Sc3Sn (space group Pm-3m) by DFT-r2SCAN => unit cell volume 91.68 Å³, number of atoms in the cell 4, volume per atom 22.92 Å³
Ca1 S1 Se1 Sr1 (space group No. 160) by PET-OMat-S (machine-learned potential) => cell volume (hexagonal axes) 326.1 Å³, number of formula units Z 3, volume per atom 27.17 Å³
Ag1 Au1 Ni2 (space group No. 10) by EAM (force field) => unit cell volume (4 atoms) 57.49 Å³
Hf1 O4 Zr1 (space group No. 115) by SevenNet-l3i5 (machine-learned potential) => unit cell volume 69.07 Å³, number of formula units Z 1
Hf2IrPd (space group Cmcm) by PET-OMat-S (machine-learned potential) => unit cell volume 296.0 Å³, number of formula units Z 4
Ag2 Ge1 Mg1 S4 (space group No. 121) by DFT (LDA) => volume of the unit cell 337.8 Å³, number of atoms in the cell 16
ceria (CeO2) by PBE+D3 => volume of the conventional unit cell 161.3 Å³, number of atoms in the cell 12, volume per atom 13.44 Å³
As5 Ga5 In1 Sb1 (space group No. 156) by GFN1-xTB (tight binding) => volume of the unit cell 300.1 Å³, number of formula units Z 1
B2 Bi1 O6 Sb1 (space group No. 7) by DFT-r2SCAN => cell volume V (Z = 2) 267.4 Å³, volume per atom 13.37 Å³
Ag1 Hf1 Pd1 (space group No. 107) by DFT-r2SCAN => cell volume 105.4 Å³, number of formula units Z 2
Ge1 Hf2 O8 Sn1 (space group No. 119) by DFT-PBEsol => cell volume V 294.9 Å³, number of formula units Z 2, volume per atom 12.29 Å³
LiCuCdF6 (space group P-31c) by DFT-r2SCAN => unit-cell volume 209.7 Å³, number of atoms in the cell 18
VRh2 (space group Cmcm) by r2SCAN+rVV10 => cell volume 160.3 Å³, number of formula units Z 4, volume per atom 13.35 Å³
Ge2 Pt1 Y1 Zn1 (space group No. 22) by HSE03 => cell volume V (20 atoms) 361.0 Å³
vulcanite CuTe by r2SCAN+rVV10 => unit cell volume 90.84 Å³, number of atoms in the cell 4
delafossite RhPdO2 by DFT-PBEsol => cell volume V (hexagonal axes, 12 atoms) 141.6 Å³
Bi3 In1 N4 (space group No. 221) by DFT (LDA) => volume of the conventional unit cell (Z = 1) 122.7 Å³
Pd1 Si6 (space group No. 8) by DFT-r2SCAN => conventional cell volume (Z = 22) 2915 Å³, volume per atom 18.93 Å³
Hf2Au (space group I4/mmm) by DFT-r2SCAN => unit cell volume 121.1 Å³, number of atoms in the cell 6
Al3 Co1 Hf2 (space group No. 65) by DFT (LDA) => conventional cell volume (12 atoms) 189.3 Å³
Ca1 Cl2 (space group No. 225) by DFT-r2SCAN => conventional cell volume (12 atoms) 301.7 Å³
Zn2TeS (space group Pmc21) by PET-OMat-S (machine-learned potential) => conventional cell volume 196.9 Å³, number of atoms in the cell 8
C6F6 (space group P21/c) by r2SCAN+D3(BJ) => conventional cell volume (24 atoms) 284.8 Å³
Mo1 N2 V1 (space group No. 164) by PET-MAD-S 1.6 (machine-learned potential) => cell volume 37.40 Å³, number of atoms in the cell 4